Simulation summary

formula & theory & ideal work of separation [J/m^2] \\
\hline
Lu$_3$Si$_5$–Si junction with doping density N = 3 × 10²⁰ cm⁻³ & DFT-PBE & 2.56 \\